DFT results

| Crystal | Space group | Case | Method | net spin moment [Bohr magnetons per atom] |
|---|---|---|---|---|
| Rb2Cu2TiTe4 | P4_2/mcm | - | r2SCAN+rVV10 | 0.00 |
| 2H-WTe2 | P63/mmc | - | rev-vdW-DF2 | 0.00 |
| V4FeSe4 | I4/m | on the lattice of V4FeS4 | DFT (r2SCAN) | 0.21 |
| Y5In2Te2 | Cmce | - | r2SCAN+rVV10 | 0.33 |
| Hf2Mn3Si4 | P2_1/c | - | DFT (r2SCAN) | 0.00 |
| BaSrFe2C6 | Fm-3m | - | WC | 0.47 |
| Mg2MnCl6 | C2/m | spins ferromagnetic | DFT (r2SCAN) | 0.56 |
| GaNbSbO5 | C2 | - | r2SCAN+rVV10 | 0.00 |